When a Ga-on-Ag antisite defect (GaAg) in chalcopyrite AGSe in I-42d (in the growth regime where the defect forms most readily) is calculated with r2SCAN with HSE06 band edges (remark: further charges may be stable), the ΔH_f (E_F = E_VBM + E_g/2) is 0.83 eV.
When a Sr vacancy (VSr) in Sr2BN2F in Pnma (Wyckoff position 4c at (0.18, 0.25, 0.52), growth conditions giving the defect its lowest formation energy) is calculated with r2SCAN with HSE06 band edges (remark: further charges may be stable), the ΔH_f (E_F = E_VBM + E_g/2) is 3.22 eV.
We ran r2SCAN+rVV10 with HSE06 band edges on Cl on Se's site in Bi4(P2Se6)3 in P-1 (site 2i at 0.17 0.78 0.3, in the growth that favours it most) and found that its ΔH_f (E_F = E_VBM + E_g/2) is 0.48 eV.
When a substitutional Cl impurity at the O site (ClO) in Mg2ZnO3 in Cmc2_1 (4a site (0, 0.33, 0.89), most favorable growth conditions for the defect) is calculated with r2SCAN with HSE06 band edges, the ΔH_f (E_F = E_VBM + E_g/2) is 0.39 eV.
When F on O's site in BaPdTeO6 in P312 (in equilibrium with the phases into which the crystal would decompose) is calculated with r2SCAN with HSE06 band edges, the ΔH_f (E_F = E_VBM + E_g/2) is 0.87 eV.
When a substitutional K impurity at the Ba site (KBa) in Ba2HfSe2S2 in I4/mmm (in the growth regime where the defect forms most readily) is calculated with r2SCAN+rVV10 with HSE06 band edges (remark: further charges may be stable), the ΔH_f (E_F = E_VBM + E_g/2) is 0.42 eV.
When a Sc-on-Ba antisite defect (ScBa) in BaSc2Si3O10 in P2_1/m (in the growth regime where the defect forms most readily) is calculated with r2SCAN with HSE06 band edges, the ΔH_f (E_F = E_VBM + E_g/2) is 1.53 eV.
We ran r2SCAN with HSE06 band edges on a substitutional Li impurity at the Mg site (LiMg) in La3MgAlS7 in P6_3 (in the growth regime where the defect forms most readily) (remark: further charges may be stable) and found that its ΔH_f (E_F = E_VBM + E_g/2) is -0.43 eV.